DFT results

## LiRbH₂Cl₄ (#23)
revM06 results
cell volume: 361.6 Å³
number of formula units Z: 2

## ordered Al₀.₅In₁.₅PO₅ (#1)
r²SCAN results
conventional cell volume: 198.3 Å³
number of atoms in the cell: 16

## Ge₃O₄ (#14)
r2SCAN+rVV10 results
unit-cell volume (Z = 2): 178.3 Å³

## L10 PtFe (#123)
GGA-PBEsol results
volume of the conventional unit cell (2 atoms): 26.79 Å³

## AlGa₂SbAs₂ (#8)
LDA results
volume of the unit cell (Z = 2): 289.0 Å³

## FeRuSr₂S₆ (#12)
GGA-PBEsol results
cell volume (Z = 2): 383.9 Å³

## CdHgS2 (R3m)
GGA-PBE results
cell volume V (hexagonal axes): 320.3 Å³
number of formula units Z: 3

## ZnPt₂RhSc₄ (#166)
r²SCAN results
volume of the unit cell (hexagonal axes): 421.2 Å³
number of formula units Z: 3

## SrRh5P2 (Immm)
r²SCAN results
unit cell volume: 252.5 Å³
number of atoms in the cell: 16

## AlY₂InN₄ (#115)
GGA-PBE results
volume of the unit cell: 121.8 Å³
number of formula units Z: 1
volume per atom: 15.22 Å³

## Fe₂MnSi (#225)
PET-OMat-S (machine-learned potential) results
volume of the unit cell: 173.7 Å³
number of atoms in the cell: 16
volume per atom: 10.85 Å³

## Ga4As3N (Pm-3m)
GFN1-xTB (tight binding) results
unit cell volume (Z = 1): 139.4 Å³

## KHfF5 (Immm)
LDA results
unit cell volume: 258.3 Å³
number of formula units Z: 2

## Pt3Si (C2/m)
r2SCAN+D3(BJ)-ATM results
unit cell volume: 236.4 Å³
number of atoms in the cell: 16

## SiSn (P63mc)
PET-OMAD-S (machine-learned potential) results
unit-cell volume: 107.5 Å³
number of formula units Z: 2

## Be₂HgCd₂Se₅ (#160)
r²SCAN results
volume of the conventional unit cell (hexagonal axes): 721.6 Å³
number of formula units Z: 3

## Ba2MgSeO6 (Fm-3m)
GGA-PBEsol results
unit cell volume: 498.7 Å³
number of atoms in the cell: 40

## SnCr₃P (#113)
GGA-PBEsol results
remark: doubtful
unit cell volume: 146.3 Å³
number of atoms in the cell: 10

## W₃TaB₄ (#44)
r²SCAN results
unit cell volume: 168.5 Å³
number of atoms in the cell: 16
volume per atom: 10.53 Å³

## ZnBeSi₂SbP₃ (#1)
r²SCAN results
volume of the unit cell (8 atoms): 156.6 Å³

## In₄YN₅ (#87)
LDA results
unit-cell volume (Z = 2): 254.4 Å³
volume per atom: 12.72 Å³

## SnPI (#156)
r2SCAN+rVV10 results
conventional cell volume: 88.36 Å³
number of atoms in the cell: 3

## Sn2P2S6 (C2/m)
r2SCAN+rVV10 results
unit-cell volume: 500.6 Å³
number of formula units Z: 2

## HfCu₂Rb₂S₄ (#21)
r2SCAN-L results
unit cell volume: 433.4 Å³
number of formula units Z: 2

## RhTh₃ (#63)
r²SCAN results
unit-cell volume (16 atoms): 448.3 Å³
volume per atom: 28.02 Å³

## CoCuLi₂O₄ (#74)
r²SCAN results
volume of the unit cell (32 atoms): 263.0 Å³
volume per atom: 8.220 Å³

## AlFe₄U (#216)
rVV10 results
remark: doubtful
unit cell volume: 336.1 Å³
number of formula units Z: 4
volume per atom: 14.00 Å³

## Mg₂As₂O₇ (#14)
LDA results
volume of the unit cell (Z = 4): 482.7 Å³

## Cs₃AsCl₆ (#167)
r²SCAN results
unit cell volume (hexagonal axes, Z = 6): 2290 Å³

## GaCuO₂ (#156)
SevenNet-l3i5 (machine-learned potential) results
unit-cell volume: 49.20 Å³
number of formula units Z: 1

## InSbS (C2/m)
r2SCAN+rVV10 results
cell volume V (12 atoms): 353.6 Å³

## Ti₂ScB₆ (#191)
SevenNet-l3i5 (machine-learned potential) results
volume of the conventional unit cell (18 atoms): 161.4 Å³